When Co₅Ti₄Y [P4/mmm, tetragonal] is calculated with r2SCAN with spin–orbit coupling, the magnetic anisotropy energy is -0.044 meV per magnetic atom and the spin magnetisation is 0.33 T.